Computed values

According to r²SCAN, Sr6HoSc(BO3)6 (R-3) (at T = 600 K) has a lattice thermal conductivity (κl) along [100] of 1.0 W m⁻¹ K⁻¹, a κL along b of 1.0 W m⁻¹ K⁻¹ and a κL,c of 1.2 W m⁻¹ K⁻¹.
According to r²SCAN, Ir6Zn5Sn (Immm) has a mean Bader charge on iridium atoms of -0.71 e, a mean Bader charge on zinc atoms of 0.63 e and a mean Bader charge on tin atoms of 1.11 e.
According to HSE, In3P2As (Imm2) (remark: doubtful: it includes the strain energy of another functional's geometry) has a ΔEf of -0.34 eV per atom.
According to r²SCAN, CeZrN2Te (P21/m) has an energy separation ΔE to the next valence band of 0.55 eV.
At the GGA-PBEsol level, Hf2SnSb3 (P-4m2) shows a volume per atom of 23.2 A^3/atom.
According to r²SCAN, Ag3SF (C2/m) has a K of 37.7 GPa.
According to r²SCAN+rVV10, BN(110) [F-43m] covered by TaN(10-11) [P-62m] (remark: this method failed a lab check: work of separation) has an interfacial work of separation of 1.71 J/m^2.
At the r²SCAN+SOC level, conduction electrons in LuAgSi (P-62m) (remark: The undoped crystal's own electrons and holes change the coefficient by 10 μV/K or more up to 10²⁰ per cm³ at 300 K, up to 10²¹ at 600 K and up to 10²¹ at 900 K, and the second set's often at heavier doping and lower temperature too. Those values hang on the overlap, and on giving electrons and holes the same relaxation time. r2SCAN can close a real gap. HSE06 gives these bands no gap) shows a 600 K Seebeck coefficient when doped to 1e+18 carriers per cubic centimeter of -11 μV/K, a 600 K Seebeck coefficient when doped to 1e+19 carriers per cubic centimeter of -11 μV/K, a 600 K Seebeck coefficient when doped to 1e+20 carriers per cubic centimeter of -13 μV/K and a 600 K Seebeck coefficient when doped to 1e+21 carriers per cubic centimeter of -21 μV/K.
At the r²SCAN level, Mg8RhIn2 (Immm) shows a C11 of 108 GPa, a C12 of 35.1 GPa, a C13 of 13.1 GPa, a C22 of 69.1 GPa, a C23 of 43.3 GPa and a C33 of 82.1 GPa.
At the r²SCAN level, CrFeAs4 (P2/m) shows a (ρλ)_max (worst transport axis) of 114 ×10⁻¹⁶ Ω m².
According to r²SCAN+U+rVV10, CoTiI6 (C2/m) has a cobalt 3d occupation number per atom of 7.4, a normalized first moment of the occupied Co 3d projected density of states about the VBM of -4.08 eV, a titanium 3d occupation number per atom of 2.6, a normalized first moment of the occupied Ti 3d projected density of states about the VBM of -2.54 eV, an iodine 5p occupation number per atom of 5.3 and a normalized first moment of the occupied I 5p projected density of states about the VBM of -1.99 eV.
At the r²SCAN level, Ni8Ir (I4/mmm) shows an ωp of 5.58 eV, a root-mean-square Fermi velocity of 3.70 ×10⁵ m/s, a ρ0λ product of 8.01 ×10⁻¹⁶ Ω m², a minimum plasma frequency of 5.40 eV, a maximum plasma frequency of 5.66 eV and a resistivity–mean free path product along the best axis of 7.77 ×10⁻¹⁶ Ω m².
According to r²SCAN, the Ba2InRuO6(0001) surface (P-3m1) (half a layer of In termination above 3 O) has a surface relaxation Δz of the outer In atoms (relative to the slab center, outward positive) of -0.03 angstrom.
According to r²SCAN, ZnTa2(P2O7)3 (P21/c) has a C11 of 127 GPa, a C12 of 3.5 GPa, a C13 of 30.4 GPa, a C22 of 130 GPa, a C23 of -14.6 GPa and a C33 of 103 GPa.
At the r²SCAN+rVV10 level, Rb3InS3 (C2/m) shows an E above hull of 0.0 meV per atom, a cohesive energy of 3.33 eV per atom and a mass density of 3.34 g/cm³.
At the SevenNet-l3i5 (machine-learned potential) level, TiNi7 (P-6m2) (on the lattice of VNi7) shows an elastic stiffness c44 of 64.72 GPa, a VRH Poisson's ratio of 0.356, a longitudinal wave speed cL in a polycrystal of 6.053 km/s, a speed of sound (shear waves, polycrystal) of 2.863 km/s and an elastic-constant Debye temperature TD of 433.1 K.
According to r²SCAN, Hf2BN (Cmcm) has a B0 of 237 GPa.
According to r²SCAN, BaNiRhSn2 (I-4m2) has a barium 5p occupation number per atom of 6.0, a centre of gravity of the occupied Ba 5p states with respect to the Fermi energy of -13.66 eV, a nickel 3d occupation number per atom of 9.0, a centre of gravity of the occupied Ni 3d states with respect to the Fermi energy of -1.64 eV, a rhodium 4d occupation number per atom of 8.6 and a centre of gravity of the occupied Rh 4d states with respect to the Fermi energy of -2.33 eV.
According to HSE, S on N's site next to a vacancy of N in BN (F-43m) (remark: S_N–v_N(0) can rearrange into a lower defect; S_N–v_N can rearrange into a lower defect; v_N can rearrange into a lower defect) has a binding energy of the complex (> 0 is attractive) for neutral pair from neutral constituents of 3.37 eV.
According to HISS, the K2NaRhF6(110) surface (Fm-3m) (d_slab = 8.9 Å) has a calculated smallest direct gap of 5.393 eV.
At the r²SCAN level, Ag5BiF8 (I-4m2) shows a modulus of elasticity in shear of 9.1 GPa, a Young modulus of 26.3 GPa, a ν of 0.45, a mass density of 7.21 g/cm³, a K of 79.5 GPa and a universal anisotropic index of 1.9.
At the HSE level, C2I2F4 (P21/c) shows a calculated Eg^dir of 4.08 eV, a calculated fundamental gap including spin–orbit effects of 3.85 eV and a calculated lowest direct bandgap including spin-orbit interaction of 3.90 eV.
At the r²SCAN level, Ba3Pd4P4 (C2/m) shows a ΔEf of -0.96 eV per atom.
According to r²SCAN+rVV10, InSe3 (P1) (at T = 300 K) has a frequency at 50% cumulative lattice thermal conductivity for 100 nm grains of 30 cm⁻¹ and a frequency at 90% cumulative lattice thermal conductivity for 100 nm grains of 79 cm⁻¹.